tetragonal LaYCu2As4 [P4mm, #99] by r²SCAN → unscreened Drude ħω_p 5.13 eV, lowest principal unscreened plasma frequency 0.98 eV, lowest plasmon excitation energy 15.57 eV, solar absorptance α_s (opaque) 47 %, visible light transmittance of a 10 nm film 37 %, hyperbolic window width 1.08 eV
tetragonal Ti3Zn2In [P4/mmm, #123] by r²SCAN → interband contribution to ε_2 at 0.5 eV 26, interband contribution to ε_2 at 0.75 eV 23, interband contribution to ε_2 at 1 eV 30, interband contribution to ε_2 at 1.25 eV 29, interband contribution to ε_2 at 1.5 eV 25, interband contribution to ε_2 at 2 eV 19
In2Si1.5Ge0.5O7 [C2/m, #12], statistically disordered mixed crystal by r²SCAN → ΔE_mix 3.0 meV/atom, ΔH_mix/[x(1 − x)] 0.089 eV per shared site, theoretical density 5.19 g/cm^3, relative excess volume V^E/V_Vegard 0.0 %
tetragonal Ag2HgGeS4 [I-42m, #121], Hg_Ag defect, growth conditions giving the lowest defect formation energy by r2SCAN with HSE06 band edges → defect formation energy at mid-gap -0.07 eV
orthorhombic CdGaON [Pca2_1, #29], free carriers (electrons) by HSE06 + spin-orbit coupling → thermopower at 600 K for a doping level of 1e+18 cm⁻³ -374 μV/K, thermopower at 600 K for a doping level of 1e+19 cm⁻³ -188 μV/K, thermopower at 600 K for a doping level of 1e+20 cm⁻³ -61 μV/K
P21/c Ba2Bi2O5(10-1) on Fm-3m PbSe(111) by r2SCAN+rVV10 with HSE06 band edges → VBO (Ba2Bi2O5 − PbSe) -2.09 eV, CBO (Ba2Bi2O5 − PbSe) 0.332 eV
orthorhombic molybdenum(IV) telluride [Cmce, #64] by r2SCAN+rVV10 → mean net atomic charge of Mo from Bader analysis 0.68 e, mean net atomic charge of Te from Bader analysis -0.34 e
GeSiTe glass (atomic ratio Ge:Si:Te = 36:31:33) by r2SCAN with HSE06's shift (remark: a learned potential made the glass; this method failed a lab check: Tauc gap, between like materials) → calculated optical band gap E_g from the Tauc plot 0.565 eV
trigonal BiRu2O6 (0001) [P-31m, #162], outermost layer a half layer of Bi, subsurface 3 O by r²SCAN → directionally averaged tensile surface stress -0.2 N/m
Sr2IrGa2 [C2/m] by r²SCAN → B_0 47 GPa
Ca7MgZn2 [I4/mmm] by r²SCAN → Ca 3d contribution to N(E_F) in states per eV per Ca atom 0.62, Zn 3d contribution to N(E_F) in states per eV per Zn atom 0.003
hexagonal TiCrGe [P-62m, #189], double counting: fixed, bands: pbesol, kelvin: 600 by PBEsol+DMFT at 600 K with a fixed double counting, paramagnetic → energy gap from paramagnetic DMFT 0.0 eV, DMFT mass enhancement 1/Z 2.63, Sommerfeld coefficient γ per formula unit from DMFT 41.5 mJ/(mol K²), local magnetic moment at long times in dynamical mean-field theory 1.63 μB, instantaneous on-site magnetic moment m_inst (DMFT) 2.58 μB
sulvanite Cu3VS4 by r²SCAN → constant-volume specific heat (Cv, 298 K) 0.475 J/(g K)
Y3Ge5(010) covered by MoP(0001) by r2SCAN+rVV10 → interfacial work of separation 3.41 J/m^2, minimum atom–atom distance between film and substrate 2.53 Å, contact potential difference 0.21 eV
monoclinic TiNb [P2_1/m, #11] by r²SCAN → mean net atomic charge of Ti from Bader analysis 0.52 e, mean net atomic charge of Nb from Bader analysis -0.52 e
rhombohedral RbIn2AcBr6 [R3, #146] by r2SCAN+rVV10 → per-atom electron population of the occupied Rb(4p) states 6.0, mean energy of the filled rubidium 4p states measured from the valence band edge -10.09 eV, per-atom electron population of the occupied In(5s) states 1.9, mean energy of the filled indium 5s states measured from the valence band edge -2.15 eV, per-atom electron population of the occupied In(5p) states 0.8, per-atom electron population of the occupied Ac(6d) states 1.6
tetragonal Hf5CoZn4 [P4/mmm, #123] by r2SCAN + spin-orbit coupling → orbital moment per Co atom (M ∥ c) 0.078 μB, cobalt orbital moment m_orb for S ∥ a 0.072 μB
tetragonal BaMg2RuGa [P4/mmm, #123] by r²SCAN → V_zz(Ga) -17.0 ×10²¹ V/m², EFG asymmetry parameter η at the Ga site 0.00, absolute value of eQV_zz/h at the gallium nucleus 70.1 MHz, max. NQR freq. (Ga) 35.1 MHz
Cs2Pr2ZrSe6 [C2/m] by r2SCAN+rVV10 shifted to the HSE06 gap (remark: 4f levels left out) → calculated excess of the optical onset over the energy gap 0.59 eV, photon energy hν at the 10 per micron onset of direct absorption 2.98 eV, optical absorption coefficient for vertical transitions at a wavelength of 589 nm 0.00 per μm, η_max of an ideal 0.5 μm thick solar cell (direct transitions only) 5.2 %
tetragonal Zr2MnIr4Si3 [P-4m2, #115] by r²SCAN → DOS at the Fermi level 0.47 per eV per atom
orthorhombic Hg2TaF6 [Cmmm, #65] by r2SCAN+rVV10 → interband contribution to ε_2 at 0.5 eV 0.00, interband contribution to ε_2 at 0.75 eV 0.00, interband contribution to ε_2 at 1 eV 0.00, interband contribution to ε_2 at 1.25 eV 0.00, interband contribution to ε_2 at 1.5 eV 0.00, interband contribution to ε_2 at 2 eV 0.00
monoclinic PdAuGa2 [C2/m, #12] by r²SCAN → Pd 4d contribution to N(E_F) in states per eV per Pd atom 0.24, Au 5d contribution to N(E_F) in states per eV per Au atom 0.12, Ga 4s contribution to N(E_F) in states per eV per Ga atom 0.082, Ga 4p contribution to N(E_F) in states per eV per Ga atom 0.42
cubic Ni2TiIn (111) [Fm-3m, #225], outermost layer a half layer of In, subsurface Ni by r²SCAN → directionally averaged tensile surface stress 3.3 N/m
orthorhombic AuTa2S4 [Imm2, #44] by r²SCAN → B_0 74 GPa
AlB4N5 [Imm2], +1% biaxial strain in the (001) plane by r²SCAN → largest B–ligand distance in the first coordination shell 1.634 Å, strain component in the direction normal to (001) -0.631 %
trigonal Al3AsSb2 [P3m1, #156], -1.6% isotropic strain within the (0001) plane by GGA-PBEsol → minimum optical phonon frequency ω_min at the Γ point (imaginary modes negative) 43.50 cm^-1, average κ_L at room temperature 26.52 W/mK, lattice contribution to the thermal conductivity normal to the c axis at room temperature 27.73 W/mK, c-axis lattice thermal conductivity at room temperature 24.11 W/mK, average κ_L at room temperature (isotopically pure) 26.91 W/mK
monoclinic C11H18O3S2 [C2, #5] by r2SCAN+rVV10 → B_0 11 GPa
tetragonal BeAg2HfS4 [I-42m, #121] by MS2 (remark: doubtful: it includes the strain energy of another functional's geometry) → formation energy from the elements -0.76 eV/atom
LaIn2Al2 [I4/mmm] by GGA-PBEsol → N(E) within ~0.4 eV of E_F 0.500 states/eV per atom, largest normal-mode wavenumber at the simulation cell's Brillouin-zone center 259.6 cm^-1
monoclinic Re2RuZn2P3 [Pm, #6] by r2SCAN+rVV10 → theoretical density 10.13 g/cm^3, decomposition energy (negative if stable) 91 meV/atom, cohesive energy (E_coh) 4.90 eV/atom, electronic density of states at the Fermi level N(E_F) 0.25 per eV per atom
rhombohedral Li4HoTm3S8 [R-3m, #166] by r²SCAN → in-plane (ab) electron effective mass 0.46 m0, conduction-band effective mass along c 0.59 m0
trigonal Sn4I7Br [P3m1, #156] by r2SCAN+rVV10 → energy above the hull (EAH) 10 meV/atom, cohesive energy (E_coh) 2.68 eV/atom, theoretical density 5.03 g/cm^3, SOC-corrected formation energy -0.535 eV/atom